Calculated properties

Compound; Space group; System; Functional; Remark; Result; expt.
Al1 Ba1 Ge1; P-6m2, #187; -; PBE+D3(BJ); -; "density of states within about 0.2 eV of the Fermi level 0.493 states/eV per atom; mean Fermi velocity 4.891 10⁵ m/s; shear modulus (Hill average) 36.20 GPa; Young's modulus (Hill average) 85.92 GPa; elastic constant C11 105.2 GPa; elastic constant C12 27.11 GPa"; -
ordered Ta0.5Nb0.5W; F-43m, #216; keeping the TaW2Mo lattice; PBEsol; doubtful; resistivity at 300 K 5.0 μΩ cm; -
Cd2 Mn1 O6 W1; R3, #146; -; r²SCAN+U; -; "density 7.42 g/cm³; energy above competing phases 32 meV/atom"; -
O21 Sc16; P-1, #2; -; r2SCAN; -; formation energy -3.61 eV/atom; -
ordered W0.5Mo0.5SeTe; P3m1, #156; ε_biax = +2% in the (0001) plane; rev-vdW-DF2; -; strain normal to the (0001) plane -0.949 %; -
H1 Li2; R-3m, #166; -; r2SCAN; -; formation energy -0.28 eV/atom; -
Br1 La1 N2 Th1; P3m1, #156; -; r2SCAN; -; theoretical least direct gap 1.98 eV; -
pyrite-type OsS2; -; -; PBEsol; -; bulk modulus 221 GPa; -
H2 Rh1 Sr2; I4/mmm, #139; -; PBEsol; -; "density 4.40 g/cm³; states at Fermi level 0.38 per eV per atom"; -
Cr3 Li5 O8; F222, #22; -; r2SCAN; -; theoretical band gap 0.00 eV; -
Cs3ZnP2H; Cm; -; r2SCAN; -; "density 3.05 g/cm³; energy above competing phases 57 meV/atom; cohesive energy 2.24 eV/atom"; -
B3 BeSe; -; +2.4% [110] uniaxial strain; GFN1-xTB (tight binding); -; "energy relative to the unstrained cell 5.022 meV/atom; uniaxial stress, positive in tension 3.875 GPa"; -
Cs1 Sb1 Se2; P21/c, #14; -; r²SCAN+rVV10; -; formation energy -0.85 eV/atom; -
Hf1 N2 Sc1; R-3m, #166; -; r2SCAN; -; "width of the clear window above the lowest plasmon 0.48 eV; width of the hyperbolic range of photon energy 0.00 eV; chroma C* 99; lightness L* 89; redness a* -8; yellowness b* 99"; -
Rb2Li3GaO4; Ibam; interstitial H; the study of a defect in DD-RSH-CAM (on r²SCAN's structures); -; "interstitial hydrogen's donor level below the conduction-band bottom, by DD-RSH-CAM 1.69 eV; defect's acceptor level by DD-RSH-CAM, above the valence-band top 5.81 eV; defect's deepest level by DD-RSH-CAM, from the nearer band edge 1.69 eV"; -
C2 Mo1 V1; R-3m, #166; -; PBE; -; volume 9.7 Å³/atom; -
F4 I1 K1 O1; P1, #1; -; G₀W₀@r²SCAN (with r²SCAN's spin-orbit coupling added); -; "theoretical least direct gap by G0W0 with spin-orbit coupling 8.68 eV; theoretical excess of the least direct gap over the band gap by G0W0 with spin-orbit coupling 0.17 eV"; -
gray antimony (Sb); -; -1% [1-100] uniaxial strain; PBEsol; -; "lattice constant a 4.291 Å; lattice constant c 11.11 Å; density 6.804 g/cm³; mean distance to the nearest neighbour 2.913 Å; shortest distance from Sb to its first shell of neighbours 2.913 Å; longest distance from Sb to its first shell of neighbours 3.300 Å"; "unstrained Sb (arsenic structure, R-3m): a = 4.31, c = 11.279 Å (299 K, X-ray diffraction); unstrained Sb (hexagonal, R-3m): density 6.69 g/cm³ (293 K)"
Ga1 Ir2 Zr1; Fm-3m, #225; -; r2SCAN; -; magnetic moment 0.25 μB/atom; -
ordered K1.25Na0.75O; P-43m, #215; -; PBEsol; doubtful; hole mass (harmonic mean over directions) 5.090 m_e; -
ScNiBi; F-43m; temperature: 300; Boltzmann equation in PET-OMat (on a structure that the potential relaxed and DFT didn't); -; "mean lattice thermal conductivity at 300 K by the Boltzmann equation in a learned potential 9.50 W/(m K); lattice thermal conductivity in its best direction at 300 K by the Boltzmann equation in a learned potential 9.50 W/(m K); lattice thermal conductivity in its worst direction at 300 K by the Boltzmann equation in a learned potential 9.50 W/(m K); ratio of the best direction's lattice thermal conductivity to the worst's at 300 K by the Boltzmann equation in a learned potential 1.00; mean lattice thermal conductivity with one isotope of each element at 300 K by the Boltzmann equation in a learned potential 9.60 W/(m K); mean width of the phonons, as a share of their frequency, at 300 K by the Boltzmann equation in a learned potential 0.5 %"; -
B16 Ba7 O31; C2, #5; -; r²SCAN, of the electrons alone, at long wavelengths; -; "refractive index 1.624; birefringence 0.142"; -
LiNbTe2; P63/mmc; -; PET-OMAD, quasi-harmonic to first order (on a structure that the potential relaxed and DFT didn't); -; "mean linear thermal expansion at 300 K by a learned potential 9.6 10⁻⁶/K; mean linear thermal expansion from 300 to 1000 K by a learned potential 10.5 10⁻⁶/K; mean Grüneisen parameter at 300 K by a learned potential 0.87; thermal expansion along a at 300 K by a learned potential 9.5 10⁻⁶/K; thermal expansion along b at 300 K by a learned potential 9.5 10⁻⁶/K; thermal expansion along c at 300 K by a learned potential 9.9 10⁻⁶/K"; -
CsTaF6; F-43m; -; r2SCAN; -; volume 24.7 Å³/atom; -